| Crystal | Space group | System | measured | Theory | Remark | Result |
|---|---|---|---|---|---|---|
| SrNiSeO6 | P312 | on the lattice of SrNiTeO6 | - | r2SCAN | without LO-TO splitting | highest zone-center phonon frequency 687 cm-1 |
| rhombohedral CuCaLi3Te3 (10-17) | No. 160 | - | - | r2SCAN+rVV10 | - | surface energy 0.41 J/m2 |
| tetragonal AgCu3Pd2 | No. 123 | - | - | r2SCAN | - | absorption of a small sphere in water (400 to 700 nm) 22 μm²/μm³; absorption of a small sphere in water (700 to 1350 nm) 4.2 μm²/μm³ |
| triclinic In3AgTe2Se3 | No. 1 | - | - | G0W0 with spin-orbit coupling | - | calculated band gap 1.51 eV |
| trigonal CoCaSrF6 | No. 163 | - | - | r2SCAN+U | - | formation energy -3.55 eV/atom |
| monoclinic Ga4Pd7Y3 | No. 12 | - | - | r2SCAN | - | reflectance (450 nm) 51 %; reflectance (550 nm) 55 %; reflectance (633 nm) 57 %; reflectance (650 nm) 58 % |
| SnSe2 | I-42d | - | SnSe2 (trigonal, P-3m1): density = 6.01 g/cm³ | HSE06 | - | lattice constant a 6.241 Å; lattice constant c 10.33 Å; density 4.566 g/cm³; mean distance to the nearest neighbour 2.541 Å; shortest distance from Se to its first shell of neighbours 2.541 Å; longest distance from Se to its first shell of neighbours 2.541 Å |
| rhombohedral Ga3Na3GeO8 | No. 166 | - | - | r2SCAN | - | r2SCAN gap without the coupling 4.14 eV |
| hexagonal Hg2Ba | No. 191 | - | - | r2SCAN | - | states at the Fermi level 0.83 per eV per atom |
| SrMg2MoN4 | Pmn21 | at 600 K | - | r2SCAN | - | median free path (heat carriers) 42 nm; median speed (heat carriers) 3.3 km/s; median lifetime (heat carriers) 9.1 ps |
| orthorhombic Ga4InS7 | No. 31 | - | - | r2SCAN+rVV10 | - | gap slope with pressure -31.9 meV/GPa; calculated gap slope with log volume 0.88 eV; calculated least direct gap slope with log volume 0.56 eV; log moment slope with log volume 0.23; hydrostatic bulk modulus 27.6 GPa |
| rhombohedral AuAgF6 | No. 148 | - | - | r2SCAN | - | gap slope with pressure 108 meV/GPa; calculated gap slope with log volume -0.68 eV; calculated least direct gap slope with log volume 0.85 eV; hydrostatic bulk modulus 6.3 GPa |
| rhombohedral Pt7Ni2LaCa2 | No. 166 | - | - | r2SCAN | - | mean Bader basin volume (Ca) 12.8 Å³; mean Bader basin volume (La) 20.0 Å³; mean Bader basin volume (Ni) 11.7 Å³; mean Bader basin volume (Pt) 20.6 Å³ |
| cubic InPd2Pm | No. 225 | - | - | r2SCAN | - | volume 20.1 Å³/atom |
| rhombohedral Ru2Ni7La3 | No. 166 | - | - | r2SCAN | - | absorption of a small sphere in water (400 to 700 nm) 12 μm²/μm³; absorption of a small sphere in water (700 to 1350 nm) 3.2 μm²/μm³ |
| trigonal Nb6Mg3O11 | No. 164 | V_O defect, 2d (1/3, 2/3, z) with z = 0.81, growth limit where the defect's ΔHf is lowest | - | r2SCAN with HSE06 band edges | - | formation energy with Fermi level in mid gap 0.90 eV |